DFT results

Formula, Symmetry, Case, Functional, Remark, Result
beta-HfMo₂O₈, -, CB electrons, r²SCAN + spin-orbit coupling, -, Seebeck coefficient at 300 K (doping 1e+18 per cm³) -584 μV/K; Seebeck coefficient at 300 K (doping 1e+19 per cm³) -387 μV/K; Seebeck coefficient at 300 K (doping 1e+20 per cm³) -203 μV/K; Seebeck coefficient at 300 K (doping 1e+21 per cm³) -77 μV/K
PdTe on 6H-SiC(0001), -, -, r²SCAN, -, interface energy 0.97 J/m²
orthorhombic LaTe₃, "Cmcm, no. 63", -, r²SCAN + spin-orbit coupling, "The undoped crystal's own electrons and holes change the coefficient by 10 μV/K or more up to 10²¹ per cm³ at 300 K, up to 10²¹ at 600 K and up to 10²¹ at 900 K, and the second set's often at heavier doping and lower temperature too. Those values, of which some even have their sign reversed, hang on the overlap, and on giving electrons and holes the same relaxation time. r2SCAN can close a real gap. HSE06 gives these bands no gap", "undoped Seebeck coefficient (c, 300 K) -2 μV/K"
orthorhombic TaNb₂Ge₆, "C222, no. 21", -, r²SCAN, -, formation energy -0.28 eV per atom
D03-type V₃Ga, -, -, r²SCAN, -, formation energy -0.28 eV per atom
monoclinic La₃Si₂O₈F, "C2/c, no. 15", -, r²SCAN, -, energy above hull 0.0 meV/atom; cohesive energy 6.83 eV/atom; density 5.19 g/cm³
orthorhombic Ca₂Pt₂Si, "Fdd2, no. 43", -, r²SCAN, -, reflectance (450 nm) 48 %; reflectance (550 nm) 52 %; reflectance (633 nm) 55 %; reflectance (650 nm) 56 %
tetragonal HgHf₂Ti, "P4/mmm, no. 123", -, PBEsol, -, lowest optical phonon at the zone centre (negative if imaginary) 75.19 cm⁻¹
Sr3SbBO3, P63/mmc, N on O's site, r²SCAN with HSE06 band edges, further charges may be stable, zero phonon line (electron capture at charge 0) 2.00 eV; relaxation energy (electron capture at charge 0) 0.67 eV; mean phonon energy (electron capture at charge 0) 70 meV; lower bound on the Huang Rhys factor (electron capture at charge 0) 9.6; classical barrier to nonradiative capture (electron capture at charge 0) 0.65 eV; emission peak if radiative (electron capture at charge 0) 1.32 eV
tetragonal ordered NbW₀.₂Mo₀.₈, "P4/mmm, no. 123", -, r²SCAN, -, unscreened plasma energy of free electrons 7.96 eV; least unscreened plasma energy over polarisations 7.59 eV; lowest plasmon 11.43 eV; plasmonic quality −ε1/ε2 at 633 nm 0.20; sunlight absorbed by an opaque piece 32 %; daylight through a 10 nm film 21 %
tetragonal Y₂LuGaN, "P4/mmm, no. 123", -, PBEsol, -, volume 20.1 Å³ per atom
hexagonal SrPtSb, "P6₃/mmc, no. 194", -, r²SCAN+rVV10, -, width of hyperbolic range 0.31 eV; mean interband ε2 from 800 to 2500 nm 12
Ag3RuCl6, P-31c, -, r²SCAN+rVV10, -, largest atomic moment 0.72 μB; magnetisation 0.00 T; lead of parallel spins over the best other order -2 meV per magnetic atom
hexagonal ordered Hf₀.₂₅Ti₀.₇₅, "P6₃/mmc, no. 194", -, r²SCAN+rVV10, -, work of adhesion to Zn(0001) by r2SCAN+rVV10 3.11 J/m²; energy of the interface with Zn(0001) by r2SCAN+rVV10 -0.19 J/m²; wetting ratio with Zn(0001) by r2SCAN+rVV10 2.61
Ag5H2F12, P21/c, -, r²SCAN, -, computed band gap 0.79 eV
orthorhombic RbTh₂Se₆, "Immm, no. 71", -, r²SCAN+rVV10, -, interband ε2 (3 eV) 1.9; interband ε2 (5 eV) 5.4